Computed values

RbW2O6 [#65] | DFT (r2SCAN) | net moment per formula unit 0.00 μB
M'-type LuTaO4 | HSEsol | net moment per formula unit 0.00 μB